Q: What does r2SCAN + SOC give for TiFeIrGe in No. 216?
A: The orbital magnetic moment of iridium with spins along the a axis is 0.003 Bohr magnetons.